First-principles data

Formula  Space group  Method  Result
LiKO  #64  LDA  volume of the conventional unit cell 327.4 Å³; number of formula units Z 8
spinel Y2CdS4  Fd-3m  r2SCAN+rVV10  volume of the unit cell (56 atoms) 1407 Å³
TaW3Si8  P4/mmm  r2SCAN  cell volume V 163.9 Å³; number of atoms in the cell 12
MnAu3Cd  P21/m  r2SCAN  volume of the conventional unit cell 175.8 Å³; number of atoms in the cell 10
Zn17MnHf  #160  r2SCAN  cell volume V (hexagonal axes) 840.8 Å³; number of formula units Z 3
Be3Hg2ZnS6  P3m1  HSE06  unit cell volume (12 atoms) 224.8 Å³
ScLiSTe  #156  MS2  unit cell volume 95.20 Å³; number of atoms in the cell 4
Sc8O7  Fm-3m  r2SCAN  volume of the conventional unit cell (Z = 4) 706.8 Å³
GaMoZrHf  #99  SCAN  unit-cell volume (Z = 1) 73.13 Å³
Pt3Mg2Si  #166  r2SCAN  unit cell volume (hexagonal axes, Z = 3) 288.3 Å³
RhP  #194  HSE06  volume of the unit cell (4 atoms) 56.60 Å³
Bi2AuK2Cs3  #166  r2SCAN+rVV10  unit cell volume (hexagonal axes) 1002 Å³; number of atoms in the cell 24